Formula & Symmetry & Theory & E$_{hull}$ [meV atom⁻¹] & Cohesive energy [eV per atom] & N(E$_F$) [per eV per atom] & Unrenormalised electronic heat capacity coefficient [mJ/(mol K²)] & Density [g/cm³] \\
\hline
Ga2 Mn6 N1 & P4/mmm & r2SCAN & 17 & 3.60 & 0.61 & 12.87 & 6.54 \\